Computed values

Calculations on Y$_{4}$P$_{3}$ in R$\bar{3}$m, No. 166 with r²SCAN+rVV10 yield an energy above hull of 26 meV/atom, a cohesive energy of 5.60 eV/atom, a states at Fermi level of 0.29 per eV per atom, an unenhanced Sommerfeld coefficient of 4.83 mJ/(mol K²) and a density of 4.26 g/cm³.